According to r²SCAN, O7 S2 Ti1 [P-3] has a volume of the unit cell of 266.0 Å³ and a number of formula units Z of 2.